Calculated properties

At the PET-OMat-S (machine-learned potential) level, Co$_{3}$Pd$_{5}$ (P4/mmm, no. 123) shows a shear modulus (VRH average) of 72.46 GPa, an aggregate Young's modulus Y (VRH) of 188.0 GPa, an elastic tensor component C$_{11}$ of 278.7 GPa, an elastic tensor component C$_{12}$ of 69.08 GPa, an elastic tensor component C$_{13}$ of 121.5 GPa and an elastic tensor component C$_{33}$ of 211.6 GPa.
At the PET-OMAD-S (machine-learned potential) level, YScC$_{3}$N$_{6}$ (Cm, no. 8) ((1+1) SL) shows a shear modulus (VRH average) of 46.49 GPa, an aggregate Young's modulus Y (VRH) of 122.3 GPa, a maximum zone-centre phonon frequency ω$_{max}$ of the modelled cell of 2108 cm^-1, a Hill-averaged Poisson ratio of 0.315, a polycrystalline longitudinal sound velocity of 7.226 km s⁻¹ and an isotropic aggregate V$_{S}$ of 3.755 km s⁻¹.
According to PET-OMat-S (machine-learned potential), Mg$_{4}$La$_{3}$Ag$_{4}$ (Immm, no. 71) has a shear modulus (VRH average) of 12.45 GPa, an aggregate Young's modulus Y (VRH) of 34.33 GPa, a Hill-averaged Poisson ratio of 0.379, a polycrystalline longitudinal sound velocity of 3.367 km s⁻¹, an isotropic aggregate V$_{S}$ of 1.486 km s⁻¹ and a Θ$_{D}$ (elastic) of 170.1 K.
According to MACE-MPA-0 (machine-learned potential), HfZrZn12In2 (I4/mmm) (on the lattice of HfZrPd12In2) has a shear modulus (VRH average) of 17.53 GPa, an aggregate Young's modulus Y (VRH) of 49.38 GPa, an elastic tensor component C$_{11}$ of 169.1 GPa, an elastic tensor component C$_{12}$ of 60.29 GPa, an elastic tensor component C$_{13}$ of 69.02 GPa and an elastic tensor component C$_{33}$ of 98.94 GPa.